intermetallic V3Mn in #63 was studied in DFT-r2SCAN, where its absorption cross section per particle volume (C_abs/V) for a small sphere immersed in water, 400 to 700 nm equals 10 μm²/μm³ and its absorption cross section per particle volume (C_abs/V) for a small sphere immersed in water, 700 to 1350 nm equals 4.8 μm²/μm³.